Q: What does PET-OMAD-S (machine-learned potential) give for Mg₄Cu₄Sn₃Sb (P-43m, #215)?
A: The conventional cell volume (Z = 1) is 232.5 Å³.

Task: estimate the LDA result for GaAl₃As₃Sb (Amm2, #38).
Answer: cell volume 380.4 Å³ and number of formula units Z 2

Q: What does HSE06 give for NaSr₂O₆I (Fm-3m, #225)?
A: The conventional cell volume (40 atoms) is 534.7 Å³ and the volume per atom is 13.37 Å³.

Q: What does r²SCAN give for HfMgTi2P2 (I4mm)?
A: The cell volume (Z = 2) is 195.3 Å³.

Q: What does r²SCAN give for Dy2O2(CN2) (P-3m1)?
A: The cell volume (7 atoms) is 97.02 Å³ and the volume per atom is 13.86 Å³.

Task: estimate the PET-MAD-S 1.6 (machine-learned potential) result for MgRuIn (Amm2, #38).
Answer: volume of the conventional unit cell 204.9 Å³ and number of atoms in the cell 12

Task: estimate the MACE-MPA-0 (machine-learned potential) result for NiCo6In (P4/mmm).
Answer: cell volume V (8 atoms) 96.76 Å³ and volume per atom 12.09 Å³

Q: What does revPBE give for anatase TiO₂?
A: The cell volume is 142.4 Å³ and the number of atoms in the cell is 12.

Q: What does PBE+D3(BJ) give for WZrS₄ (P-6m2, #187)?
A: The unit cell volume is 116.1 Å³ and the number of formula units Z is 1.

Task: estimate the r2SCAN+rVV10 result for K2AgSbS4 (Pnn2).
Answer: conventional cell volume (32 atoms) 841.6 Å³

Task: estimate the BEEF-vdW result for Pt5Ti2Al7 (Cmmm).
Answer: cell volume (Z = 2) 423.2 Å³ and volume per atom 15.11 Å³

Q: What does r²SCAN give for Pd₂SeI₂ (I4₁/amd, #141)?
A: The cell volume V is 695.2 Å³, the number of atoms in the cell is 20 and the volume per atom is 34.76 Å³.